First-principles data

| crystal | space group | system | theory | result |
|---|---|---|---|---|
| AgMg₂GaSe₄ | Pmn2₁, no. 31 | temperature: 300 | DFT (r2SCAN) | lattice contribution to the thermal conductivity at 300 K, maximized over direction (Boltzmann equation, r2SCAN functional) 2.13 W/(m·K); Tr(κ_L)/3 of the isotopically pure material at 300 K (BTE, r2SCAN functional) 2.01 W/(m·K); four-phonon contribution to the total scattering rate of heat-carrying phonons at 300 K (BTE, r2SCAN) 20.9 %; phonon mean free path at 50% cumulative lattice thermal conductivity at 300 K (BTE, r2SCAN) 93.5 nm; κ_ph,a (300 K, r2SCAN BTE) 2.01 W/(m·K); lattice thermal conductivity along the b axis at 300 K (BTE, r2SCAN) 1.81 W/(m·K) |
| pyrochlore lanthanum hafnium oxide | Fd3̄m, no. 227 | temperature: 300 | DFT (r2SCAN) | lattice contribution to the thermal conductivity at 300 K, maximized over direction (Boltzmann equation, r2SCAN functional) 2.95 W/(m·K); Tr(κ_L)/3 of the isotopically pure material at 300 K (BTE, r2SCAN functional) 2.95 W/(m·K); four-phonon contribution to the total scattering rate of heat-carrying phonons at 300 K (BTE, r2SCAN) 13.6 %; phonon mean free path at 50% cumulative lattice thermal conductivity at 300 K (BTE, r2SCAN) 23.1 nm; κ_ph,a (300 K, r2SCAN BTE) 2.95 W/(m·K); lattice thermal conductivity along the b axis at 300 K (BTE, r2SCAN) 2.95 W/(m·K) |
| Li₃NbS₄ | P4̄3m, no. 215 | - | DFT (r2SCAN) | lattice contribution to the thermal conductivity at 300 K, maximized over direction (Boltzmann equation, r2SCAN functional) 2.21 W/(m·K) |
| IrPTe | P2₁3, no. 198 | temperature: 300 | DFT (r2SCAN) | lattice contribution to the thermal conductivity at 300 K, maximized over direction (Boltzmann equation, r2SCAN functional) 36.27 W/(m·K); Tr(κ_L)/3 of the isotopically pure material at 300 K (BTE, r2SCAN functional) 39.02 W/(m·K); four-phonon contribution to the total scattering rate of heat-carrying phonons at 300 K (BTE, r2SCAN) 4.0 %; phonon mean free path at 50% cumulative lattice thermal conductivity at 300 K (BTE, r2SCAN) 166.3 nm; κ_ph,a (300 K, r2SCAN BTE) 36.27 W/(m·K); lattice thermal conductivity along the b axis at 300 K (BTE, r2SCAN) 36.27 W/(m·K) |